Simulation summary

Q: What does r²SCAN+U+rVV10 give for NaCd2MnBr8 (space group P2/m)?
A: The spacing between the uppermost valence band and the next one of like spin is 0.00 eV.

Task: estimate the DFT (r2SCAN) result for Cs₂Mo₃O₉(SeO₃) (space group P6₃, #173) (300 K).
Answer: phonon frequency below which 50% of the heat is carried 57 cm^-1 and phonon frequency below which 90% of the heat is carried 269 cm^-1

Task: estimate the r²SCAN+rVV10 result for CoAl(110) on W5Si3(101) (W5Si3 structure).
Answer: ideal work of separation 3.99 J/m^2, W_adh (upper limit 2 × metal surface energy) 3.99 J/m^2, contact angle 61 deg and interface spacing 1.89 Å

Task: estimate the DFT (LDA) result for MgHgS2 (space group P3m1).
Answer: K_0 64 GPa

Task: estimate the SOGGA result for La₄FeCo₃Sn₄N₄ (space group I-42m, #121) (remark: doubtful: it includes the strain energy of another functional's geometry).
Answer: excess enthalpy over a mechanical mixture of P4/nmm LaCoSnN and P4/nmm LaFeSnN 4.824 meV atom⁻¹

Q: What does DFT (r2SCAN) give for Sr₂PtAu₃Sn₄ (space group P-4m2, #115)?
A: The reflectivity at 450 nm is 45 %, the reflectivity at 550 nm is 57 %, the reflectivity at 633 nm is 59 % and the reflectivity at 650 nm is 59 %.

Q: What does r²SCAN with HSE06 band edges give for the interface between Bi and AlN(10-10) (remark: this method failed its lab check)?
A: The φ_Bn is 2.81 eV and the φ_Bp is 2.80 eV.

Q: What does DFT (r2SCAN) give for NiRh₂ (space group P4/nmm, #129)?
A: The average Ni Bader charge is 0.10 e and the average Rh Bader charge is -0.05 e.

Task: estimate the DFT (r2SCAN) result for chalcopyrite TlCuS₂.
Answer: √⟨u_c²⟩ of Tl at 298 K 0.121 Å, root-mean-square displacement of thallium perpendicular to the c axis at 298 K 0.117 Å, √⟨u_c²⟩ of Cu at 298 K 0.125 Å, root-mean-square displacement of copper perpendicular to the c axis at 298 K 0.129 Å, √⟨u_c²⟩ of S at 298 K 0.107 Å and root-mean-square displacement of sulfur perpendicular to the c axis at 298 K 0.106 Å

Q: What does r²SCAN with HSE06 band edges give for Nd(La) in orthorhombic LaGaO₃ (space group Pnma, #62) (at the allowed chemical potentials that minimize its formation energy) (remark: further charges may be stable)?
A: The defect formation energy E^f for a mid-gap Fermi level is 0.04 eV.

Q: What does r²SCAN+rVV10 give for the Sr₅CaSe₆ (131) surface (space group C2/m, #12) (Sr₅CaSe₆ termination above Sr₅CaSe₆)?
A: The mean tensile surface stress (τ_11 + τ_22)/2 is 0.8 N/m.

Q: What does DFT (r2SCAN) give for Sr₂EuUO₆ (space group P2₁/c, #14)?
A: The Sr-site V_zz is -5.80 ×10²¹ V/m², the Sr-site field-gradient asymmetry parameter is 0.49, the magnitude of the Sr quadrupole coupling constant is 42.8 MHz and the maximum strontium nuclear quadrupole resonance (NQR) frequency is 6.98 MHz.